Calculated properties

Task: estimate the r2SCAN meta-GGA result for Zr3AgGa3 (C2/m).
Answer: E_hull 77 meV per atom, energy of cohesion 4.61 eV/atom, D(EF) 0.56 per eV per atom, γ_band 9.17 mJ/(mol K²) and mass density 7.41 g cm⁻³